Q: What does LDA give for SnSe2 (Pbcn)?
A: The cell volume is 305.3 Å³ and the number of formula units Z is 4.

Task: estimate the PBEsol result for TiHfSb (I4/mmm).
Answer: unit-cell volume 241.4 Å³ and number of formula units Z 4

Task: estimate the LDA result for breithauptite (nickel antimonide) (P63/mmc).
Answer: conventional cell volume 66.33 Å³ and number of atoms in the cell 4

Q: What does r2SCAN give for Ba4PbBr10 (I4/m)?
A: The volume of the conventional unit cell (Z = 2) is 1119 Å³.

Task: estimate the r2SCAN result for NaCaLaBr6 (P3).
Answer: unit cell volume 254.9 Å³ and number of formula units Z 1

Task: estimate the HSE06 result for Ta5Fe4Cu (P4/mmm) (remark: doubtful).
Answer: unit cell volume 150.4 Å³ and number of formula units Z 1

Task: estimate the LDA result for zirconium silicate (ZrSiO4) (I41/amd).
Answer: cell volume 256.0 Å³, number of atoms in the cell 24 and volume per atom 10.67 Å³

Task: estimate the PET-MAD-S 1.6 (machine-learned potential) result for GaIn4As3P2 (R3m).
Answer: cell volume V (hexagonal axes, 30 atoms) 787.2 Å³ and volume per atom 26.24 Å³